Calculated properties

nickel(III) fluoride (NiF3) (Imma) was studied in r2SCAN+U, where its site magnetic moment (max.) equals 1.34 Bohr magnetons, its saturation magnetization equals 0.19 T, its modulus of the electron spin polarization P(EF) equals 100 % and its energy advantage of parallel spin alignment over the best alternative arrangement equals 23 meV per magnetic atom.
K3Mn2NiP3 (P4/nmm) was studied in DFT-r2SCAN, where its site magnetic moment (max.) equals 3.85 Bohr magnetons, its saturation magnetization equals 0.00 T, its modulus of the electron spin polarization P(EF) equals 0.0 % and its energy advantage of parallel spin alignment over the best alternative arrangement equals -497 meV per magnetic atom.
Within r2SCAN+U+rVV10, Cl7CsW2 (P42/mmc) is found to have a site magnetic moment (max.) of 1.91 Bohr magnetons, a saturation magnetization of 0.00 T and an energy advantage of parallel spin alignment over the best alternative arrangement of -73 meV per magnetic atom.
CsF4Ni (Pbam) was studied in DFT-r2SCAN (remark: the magnetic order is undecided), where its site magnetic moment (max.) equals 0.92 Bohr magnetons, its saturation magnetization equals 0.13 T and its energy advantage of parallel spin alignment over the best alternative arrangement equals 0.0 meV per magnetic atom.
Co6CuFe (R-3m) was studied in DFT-r2SCAN, where its site magnetic moment (max.) equals 3.00 Bohr magnetons, its saturation magnetization equals 1.87 T, its modulus of the electron spin polarization P(EF) equals 67 % and its energy advantage of parallel spin alignment over the best alternative arrangement equals 196.9 meV per magnetic atom.
iron dioxide (FeO2) (Pbca) was studied in DFT-r2SCAN, where its site magnetic moment (max.) equals 2.90 Bohr magnetons, its saturation magnetization equals 0.00 T, its modulus of the electron spin polarization P(EF) equals 0.0 % and its energy advantage of parallel spin alignment over the best alternative arrangement equals -157.6 meV per magnetic atom.
Within r2SCAN+U, Cl2CrI (C2/m) (remark: the magnetic order is undecided) is found to have a site magnetic moment (max.) of 2.84 Bohr magnetons, a saturation magnetization of 0.00 T and an energy advantage of parallel spin alignment over the best alternative arrangement of 0.0 meV per magnetic atom.
Within DFT-r2SCAN, copper cobaltite (CuCo2O4) (I41/amd) is found to have a site magnetic moment (max.) of 0.52 Bohr magnetons, a saturation magnetization of 0.00 T and an energy advantage of parallel spin alignment over the best alternative arrangement of -9 meV per magnetic atom.
Within DFT-r2SCAN, Na5O6Pu (C2/m) (remark: the magnetic order is undecided) is found to have a site magnetic moment (max.) of 1.18 Bohr magnetons, a saturation magnetization of 0.08 T and an energy advantage of parallel spin alignment over the best alternative arrangement of 0.0 meV per magnetic atom.
zirconium cobalt trihydride (ZrCoH3) (Cmcm) was studied in r2SCAN+rVV10, where its site magnetic moment (max.) equals 1.16 Bohr magnetons, its saturation magnetization equals 0.00 T, its modulus of the electron spin polarization P(EF) equals 0.0 % and its energy advantage of parallel spin alignment over the best alternative arrangement equals -57 meV per magnetic atom.
FeKMnSe3 (C2221) was studied in DFT-r2SCAN, where its site magnetic moment (max.) equals 3.78 Bohr magnetons, its saturation magnetization equals 0.00 T and its energy advantage of parallel spin alignment over the best alternative arrangement equals -488 meV per magnetic atom.
MnTi (Pm-3m) was studied in DFT-r2SCAN (remark: the magnetic order is undecided), where its site magnetic moment (max.) equals 2.53 Bohr magnetons, its saturation magnetization equals 0.40 T, its modulus of the electron spin polarization P(EF) equals 76 % and its energy advantage of parallel spin alignment over the best alternative arrangement equals 0.0 meV per magnetic atom.